With PBEsol+DMFT, we obtain for the (11-20) surface of Ti4SnN2O in P-6m2 (4.6 Å film) a linear specific heat coefficient γ of 20.456 mJ/(mol K²).

Calculations on glassy Ni57.5Nb42.5 (at.%) with r²SCAN (remark: a learned potential made the glass) yield a density of states N(EF) of 0.87 per eV per atom and a bare electronic specific heat coefficient of 2.4 ×10⁻⁴ k_B/K per atom.

Calculations on HfO2–GeO2–Ta2O5 glass (65.2 mol% HfO2, 24.3 mol% GeO2, 10.5 mol% Ta2O5) with r2SCAN+rVV10 (remark: a learned potential made the glass) yield a vibrational entropy at 300 K of 2.41 k_B per atom and a zero-point energy of 71.0 meV per atom.

With r²SCAN, we obtain for monoclinic ordered Ba0.5Sr0.5Mg in Cm an energy above the convex hull of 72 meV per atom, a cohesive energy per atom of 1.83 eV atom⁻¹, an electronic density of states at the Fermi level N(EF) of 0.79 per eV per atom, a γ_band of 3.72 mJ/(mol K²) and a volumetric mass density of 2.91 g/cm³.

With r²SCAN, we obtain for tetragonal Hf2Co2Ag in P4/mbm an energy above the convex hull of 159 meV per atom, a cohesive energy per atom of 5.18 eV atom⁻¹, an electronic density of states at the Fermi level N(EF) of 0.67 per eV per atom, a γ_band of 7.90 mJ/(mol K²), a volumetric mass density of 11.93 g/cm³ and a formation energy with SOC of -0.178 eV atom⁻¹.

With r²SCAN, we obtain for KSn(SO4)F in P-1 a phonon entropy at 50 K of 30.4 J/(mol K), a phonon entropy at 100 K of 77.6 J/(mol K), a phonon entropy at 200 K of 152.8 J/(mol K), a phonon entropy at 298 K of 207.2 J/(mol K), a phonon entropy at 600 K of 322.4 J/(mol K) and a phonon entropy at 1000 K of 416.8 J/(mol K).

Calculations on orthorhombic Tm5In2Bi2 in Cmce with ab initio molecular dynamics (r2SCAN, at a learned potential's melting point) yield a melting enthalpy ΔHm from first-principles molecular dynamics of 287.1 kJ/mol, a volume expansion on melting ΔV/Vs of 6.7 %, a volume per atom of the crystalline phase at the predicted melting temperature (DFT-MD) of 29.83 Å³ per atom, a density ρ in the molten state at the predicted melting temperature (ab initio MD) of 8.65 g/cm³, an atom-averaged self-diffusivity of the melt at the predicted melting point from first-principles molecular dynamics of 1.5 10⁻⁵ cm²/s and an AIMD density of states at the Fermi level of the liquid at the calculated melting point of 0.76 per eV and atom.

Calculations on orthorhombic Ag5Al7 in Pmm2 with r²SCAN yield an energy above the convex hull of 33 meV per atom, a cohesive energy per atom of 3.29 eV atom⁻¹, an electronic density of states at the Fermi level N(EF) of 0.31 per eV per atom, a γ_band of 8.8 mJ/(mol K²) and a volumetric mass density of 6.15 g/cm³.

With r²SCAN, we obtain for CaAgAuSi2 in I-4m2 an energy above the convex hull of 30 meV per atom, a cohesive energy per atom of 3.96 eV atom⁻¹, an electronic density of states at the Fermi level N(EF) of 0.26 per eV per atom, a γ_band of 3.00 mJ/(mol K²), a volumetric mass density of 7.06 g/cm³ and a formation energy with SOC of -0.429 eV atom⁻¹.

With PBEsol+DMFT at 600 K with a fixed double counting, we obtain for tetragonal FeAlSi in P4mm a magnetic-ion contribution to the states at the poorer edge of the DMFT gap (0 if there is no gap or a wide band sets it) of 0.00 % and an electronic heat capacity coefficient by DMFT of 3.6 mJ/(mol K²).

With r²SCAN, we obtain for tetragonal Y2Pt3AgAl4 in P-4m2 an energy above the convex hull of 45 meV per atom, a cohesive energy per atom of 5.26 eV atom⁻¹, an electronic density of states at the Fermi level N(EF) of 0.57 per eV per atom, a γ_band of 13.4 mJ/(mol K²), a volumetric mass density of 8.72 g/cm³ and a formation energy with SOC of -1.005 eV atom⁻¹.

Calculations on cubic CoSc2O4 in Fd-3m with r2SCAN+U yield a phonon entropy at 50 K of 4.2 J/(mol K), a phonon entropy at 100 K of 22.4 J/(mol K), a phonon entropy at 200 K of 72.8 J/(mol K), a phonon entropy at 298 K of 121.1 J/(mol K), a phonon entropy at 600 K of 226.8 J/(mol K) and a phonon entropy at 1000 K of 312.2 J/(mol K).

Calculations on orthorhombic Y2Ni4Ga3 in Cmce with r²SCAN yield an energy above the convex hull of 50 meV per atom, a cohesive energy per atom of 4.48 eV atom⁻¹, an electronic density of states at the Fermi level N(EF) of 0.55 per eV per atom, a γ_band of 11.52 mJ/(mol K²) and a volumetric mass density of 7.41 g/cm³.

Calculations on monoclinic FeAuBi4 in P2/m with PBEsol+DMFT yield a linear specific heat coefficient γ of 29.184 mJ/(mol K²).

Calculations on Cs2Ba2SbP in Cmm2 (element: Ba) with r2SCAN+rVV10, harmonic, at constant volume yield a molar heat capacity at constant volume at 298 K (harmonic, r²SCAN) of 147.0 J/(mol K).

With r2SCAN+U, we obtain for olivine NiPO4 an energy above the convex hull of 149 meV per atom, an electronic density of states at the Fermi level N(EF) of 0.14 per eV per atom, a γ_band of 2.04 mJ/(mol K²) and a volumetric mass density of 4.05 g/cm³.

With PBEsol+DMFT, we obtain for rhombohedral PdBiSn in R3m a linear specific heat coefficient γ of 3.156 mJ/(mol K²).

With PET-OMAD-S (machine-learned potential), we obtain for orthorhombic Cu2Si in Immm a min. optical phonon freq. at Γ (imag. as negative) of 134.3 1/cm, a mean coefficient of linear thermal expansion at T = 300 K of 12.39 ppm/K, an average Grüneisen parameter at 300 K of 1.633, a CP(T = 300 K) of 71.10 J/(mol K) and an absolute entropy at 298.15 K of 95.13 J/(mol K).

Calculations on tetragonal FeSn2 in I4/mcm (under +4.5% shear between [100] and [001]) with PBEsol+DMFT yield a linear specific heat coefficient γ of 45.33 mJ/(mol K²).

Calculations on hexagonal TmPdIn in P-62m with r²SCAN yield an energy above the convex hull of 0.0 meV per atom, an electronic density of states at the Fermi level N(EF) of 0.68 per eV per atom, a γ_band of 4.80 mJ/(mol K²) and a volumetric mass density of 10.28 g/cm³.

Calculations on Ti2Pd5Au in Pbam with r²SCAN yield an energy above the convex hull of 53 meV per atom, a cohesive energy per atom of 4.72 eV atom⁻¹, an electronic density of states at the Fermi level N(EF) of 0.79 per eV per atom, a γ_band of 14.96 mJ/(mol K²), a volumetric mass density of 11.3 g/cm³ and a formation energy with SOC of -0.570 eV atom⁻¹.

With r2SCAN+rVV10, we obtain for P-Cu2MoS4 a phonon entropy at 50 K of 23.1 J/(mol K), a phonon entropy at 100 K of 65.8 J/(mol K), a phonon entropy at 200 K of 143.5 J/(mol K), a phonon entropy at 298 K of 201.6 J/(mol K), a phonon entropy at 600 K of 315.7 J/(mol K) and a phonon entropy at 1000 K of 402.5 J/(mol K).

Calculations on tetragonal UFe4Al8 in I4/mmm with r²SCAN yield a phonon entropy at 50 K of 14 J/(mol K), a phonon entropy at 100 K of 72 J/(mol K), a phonon entropy at 200 K of 208 J/(mol K), a phonon entropy at 298 K of 316 J/(mol K), a phonon entropy at 600 K of 528 J/(mol K) and a phonon entropy at 1000 K of 690 J/(mol K).

Calculations on tetragonal Ca5Pd2Au in I4/mcm with r²SCAN yield an energy above the convex hull of 0.0 meV per atom, a cohesive energy per atom of 3.39 eV atom⁻¹, an electronic density of states at the Fermi level N(EF) of 0.61 per eV per atom, a γ_band of 11.60 mJ/(mol K²), a volumetric mass density of 4.76 g/cm³ and a formation energy with SOC of -0.638 eV atom⁻¹.

Calculations on HfZrTiPd4As4 in Pm with r²SCAN yield an energy above the convex hull of 13 meV per atom, a cohesive energy per atom of 4.90 eV atom⁻¹, an electronic density of states at the Fermi level N(EF) of 0.14 per eV per atom, a γ_band of 3.6 mJ/(mol K²), a volumetric mass density of 8.91 g/cm³ and a formation energy with SOC of -0.837 eV atom⁻¹.

Calculations on MnPt12In3 in P4/mmm with r²SCAN yield an energy above the convex hull of 6 meV per atom, a cohesive energy per atom of 5.36 eV atom⁻¹, an electronic density of states at the Fermi level N(EF) of 0.86 per eV per atom, a γ_band of 32.3 mJ/(mol K²), a volumetric mass density of 17.92 g/cm³ and a formation energy with SOC of -0.416 eV atom⁻¹.

Calculations on trigonal NiIr2 in P-3m1 with PBEsol+DMFT yield a linear specific heat coefficient γ of 10.224 mJ/(mol K²).

With r²SCAN, we obtain for orthorhombic Pd4PtIn in Cmmm an energy above the convex hull of 23 meV per atom, a cohesive energy per atom of 4.41 eV atom⁻¹, an electronic density of states at the Fermi level N(EF) of 0.90 per eV per atom, a γ_band of 12.78 mJ/(mol K²), a volumetric mass density of 13 g/cm³ and a formation energy with SOC of -0.320 eV atom⁻¹.

Calculations on tetragonal Mg2YNi2 in I4/mmm with PBEsol+DMFT yield a linear specific heat coefficient γ of 8.685 mJ/(mol K²).

Calculations on monoclinic PtCoSn in C2/m (constrained to the PtCoGa lattice) with PBEsol+DMFT yield a linear specific heat coefficient γ of 9.087 mJ/(mol K²).

With r²SCAN, we obtain for Mn2Fe in I4/mmm an energy above the convex hull of 50 meV per atom, a cohesive energy per atom of 3.66 eV atom⁻¹, an electronic density of states at the Fermi level N(EF) of 0.72 per eV per atom, a γ_band of 5.07 mJ/(mol K²) and a volumetric mass density of 7.06 g/cm³.

With r²SCAN, we obtain for rhombohedral SrMg2Cu2Sn2 in R-3m an energy above the convex hull of 42 meV per atom, a cohesive energy per atom of 3.12 eV atom⁻¹, an electronic density of states at the Fermi level N(EF) of 0.23 per eV per atom, a γ_band of 3.78 mJ/(mol K²), a volumetric mass density of 5.29 g/cm³ and a formation energy with SOC of -0.336 eV atom⁻¹.